DFT results

* Sr2CaY2Fe2Nb2As2N6S (I4/mmm, no. 139): r2SCAN theoretical minimum direct band gap 0.42 eV, theoretical band gap with SOC 0.07 eV
* Rh6Be5As (Cmmm): r2SCAN average volume per atom 11.1 Å³/atom